{"formula": "monoclinic Na2Ag3OsO6", "sg": "C2/m", "case": "189Os Mössbauer effect", "xc": "r²SCAN", "Os isomer shift relative to a ¹⁸⁹Ir source [mm/s]": -1.76}
{"formula": "tetragonal Tm5Os4Ge10", "sg": "P4/mbm", "case": "189Os Mössbauer effect", "xc": "r²SCAN", "Os isomer shift relative to a ¹⁸⁹Ir source [mm/s]": 0.18}